DFT results

Calculations on Sc2InSn3 (space group I41/amd) with r2SCAN yield an unscreened free-electron (Drude) plasma energy of 4.34 eV, a lowest bare plasma energy over all polarisations of 2.74 eV, a lowest bulk plasmon energy of 13.96 eV, a LSPR quality factor −ε′/ε″ (λ = 633 nm) of 0.18, a solar energy absorption of an opaque layer of 36 % and a visible light transmission (VLT) through a 10 nm film of 20 %.

With r2SCAN, we obtain for the Ba-Sr-Au compound BaSr2Au4 (space group #71) an unscreened free-electron (Drude) plasma energy of 3.60 eV, a lowest bare plasma energy over all polarisations of 3.22 eV, a lowest bulk plasmon energy of 7.43 eV, a LSPR quality factor −ε′/ε″ (λ = 633 nm) of 0.17, a solar energy absorption of an opaque layer of 49 % and a visible light transmission (VLT) through a 10 nm film of 36 %.

Calculations on LaPdAs2 (lanthanum palladium arsenide) (space group #63) with r2SCAN yield an unscreened free-electron (Drude) plasma energy of 4.64 eV, a lowest bare plasma energy over all polarisations of 2.25 eV, a lowest bulk plasmon energy of 12.57 eV, a solar energy absorption of an opaque layer of 46 %, a visible light transmission (VLT) through a 10 nm film of 29 % and a hyperbolic spectral bandwidth Δ(ħω) of 0.00 eV.

Calculations on the Ag-Au-Zn compound Ag4AuZn3 (space group #25) with r2SCAN yield an unscreened free-electron (Drude) plasma energy of 7.73 eV, a lowest bare plasma energy over all polarisations of 7.20 eV, a LSPR quality factor −ε′/ε″ (λ = 633 nm) of 2.1, a solar energy absorption of an opaque layer of 19 %, a visible light transmission (VLT) through a 10 nm film of 37 % and a hyperbolic spectral bandwidth Δ(ħω) of 0.00 eV.

Calculations on the Y-Zn-Sn compound Y12Zn6Sn (space group #204) with r2SCAN yield an unscreened free-electron (Drude) plasma energy of 1.48 eV, a lowest bulk plasmon energy of 12.70 eV, a LSPR quality factor −ε′/ε″ (λ = 633 nm) of 0.16, a solar energy absorption of an opaque layer of 42 %, a visible light transmission (VLT) through a 10 nm film of 28 % and an average interband ε₂ between 800 and 2500 nm of 38.

Calculations on the La-Mg-Zn compound La2Mg2Zn15 (space group #166) with r2SCAN yield an unscreened free-electron (Drude) plasma energy of 3.91 eV, a lowest bare plasma energy over all polarisations of 3.80 eV, a lowest bulk plasmon energy of 12.24 eV, a LSPR quality factor −ε′/ε″ (λ = 633 nm) of 0.31, a solar energy absorption of an opaque layer of 31 % and a visible light transmission (VLT) through a 10 nm film of 13 %.

With r2SCAN, we obtain for Rh6Sn4B (space group P63/mmc) an unscreened free-electron (Drude) plasma energy of 2.55 eV, a lowest bare plasma energy over all polarisations of 2.00 eV, a lowest bulk plasmon energy of 15.83 eV, an interband absorption onset energy of 0.32 eV, a solar energy absorption of an opaque layer of 43 % and a visible light transmission (VLT) through a 10 nm film of 20 %.

Calculations on the Sr-Mg-Ag compound SrMg5Ag2 (space group #71) with r2SCAN yield an unscreened free-electron (Drude) plasma energy of 5.88 eV, a lowest bare plasma energy over all polarisations of 5.63 eV, a lowest bulk plasmon energy of 9.44 eV, a LSPR quality factor −ε′/ε″ (λ = 633 nm) of 1.5, a solar energy absorption of an opaque layer of 19 % and a visible light transmission (VLT) through a 10 nm film of 35 %.